Computed values

compound; space group; theory; calculated paramagnetic-state energy gap from dynamical mean-field theory applied to the frontier bands [eV]; long-lived local moment from DMFT on the frontier bands [μB]
NaO₄V₂; C2/c, #15; r2SCAN+DMFT on the frontier bands at 600 K, paramagnetic; 0.0; 1.3